Computed values

crystal, symmetry, case, method, remark, result, experiment
WC-type tantalum mononitride, -, "(101̄1) surface plane, N termination above Ta", r2SCAN meta-GGA, -, WF 3.60 eV, "TaN (phase not stated): work function = 4.3 eV (film, approximate, gate metal)"
CaScSb, I4/mmm, -, r²SCAN+rVV10, -, optical absorption per unit volume of a small spherical particle in water between 400 and 700 nm 9.8 μm²/μm³; optical absorption per unit volume of a small spherical particle in water between 700 and 1350 nm 8.0 μm²/μm³, -
K2CrS3, C2/c, -, r²SCAN + SOC, -, Cr orbital magnetic moment (spin quantization axis along b) -0.026 Bohr magnetons, -
Ni₂CoAl, "F4̄3m, No. 216", -, r2SCAN meta-GGA, -, magnetic polarization J 0.64 T; spin polarization ratio at the Fermi level -59 %, -
W₃Si₄, "I4/mmm, No. 139", "substitutional zinc impurity at the silicon site (ZnSi) (10-fold site), doped with 5% zinc", r2SCAN meta-GGA, -, density of states N(E) averaged over approximately E_F ± 0.4 eV 0.243 states/eV per atom, -
AgSe4, P21/c, -, HSE06 hybrid DFT, -, computed bandgap 0.00 eV, -
Ag₄Zn₂Ga, "Cmmm, No. 65", -, r2SCAN meta-GGA, -, shear modulus of elasticity 28.4 GPa; modulus of elasticity in tension 77.3 GPa; Poisson's ratio 0.36; mass density 8.80 g/cm3; bulk modulus under hydrostatic loading 91.0 GPa; universal anisotropy 1.4, -
In₂ZrF₁₁, "Ibam, No. 72", -, r2SCAN meta-GGA, -, EFG tensor eigenvalue V_zz for In -6.18 ×10²¹ V/m²; η_Q(In) 0.77; magnitude of e²qQ/h at the In site 115 MHz; maximum indium nuclear quadrupole resonance (NQR) frequency 18.3 MHz; EFG tensor eigenvalue V_zz for Zr 6.98 ×10²¹ V/m²; η_Q(Zr) 0.62, -
Sc₃MoN₄, "P2/c, No. 13", "(110) surface plane, t_film = 7.9 Å", r²SCAN+SOC, -, surface electron affinity 2.47 eV, -
NaCuPd2F8, P-1, -, r2SCAN meta-GGA, -, nearest-neighbour bond length d(Cu–F) 1.93 Å; nearest-neighbour bond length d(Pd–F) 1.95 Å; nearest-neighbour bond length d(Na–F) 2.20 Å, -
KPuBr₅, "C2/c, No. 15", -, r²SCAN+rVV10, -, nearest-neighbour bond length d(Pu–Br) 2.69 Å; nearest-neighbour bond length d(K–Br) 3.28 Å, -
SrNiZn, "P6̄m2, No. 187", -, r2SCAN meta-GGA, "metallic, and in good metals electrons carry most of the heat", bulk-to-shear modulus ratio 2.33; speed of longitudinal sound waves 4.00 km/s; shear sound velocity 2.09 km/s; average sound speed v_avg 2.34 km/s; Debye temperature 247 K; theoretical minimum κ_L 0.57 W/(m·K), -
La₃RhAl₃Sn₂, "P6̄2m, No. 189", -, PBEsol+SOC, -, density of states N(E) averaged over approximately E_F ± 0.2 eV 0.422 states/eV per atom, -
Dy₂CdGe₂, "P4/mbm, No. 127", electron transport, r²SCAN + SOC, "The undoped crystal's own electrons and holes change the coefficient by 10 μV/K or more up to 10²¹ per cm³ at 300 K, up to 10²¹ at 600 K and up to 10²¹ at 900 K, and the second set's often at heavier doping and lower temperature too. Those values, of which some even have their sign reversed, hang on the overlap, and on giving electrons and holes the same relaxation time. r2SCAN can close a real gap. In the DFT code and without spin-orbit coupling, HSE06 gives these bands no gap", Seebeck coefficient at 900 K and a carrier concentration of 1e+18 cm⁻³ 6 μV/K; Seebeck coefficient at 900 K and a carrier concentration of 1e+19 cm⁻³ 6 μV/K; Seebeck coefficient at 900 K and a carrier concentration of 1e+20 cm⁻³ 6 μV/K; Seebeck coefficient at 900 K and a carrier concentration of 1e+21 cm⁻³ 7 μV/K, -
Se₅₀Ge₂₇S₂₃ glass, -, -, r²SCAN with HSE06's shift, "a learned potential made the glass; this method failed a lab check: Tauc gap, between like materials", computed Tauc gap 2.088 eV, -
Ag2FeO4, Fddd, -, r²SCAN+U, -, average QTAIM charge of Ag 1.09 e; average QTAIM charge of Fe 1.80 e; average QTAIM charge of O -0.99 e, -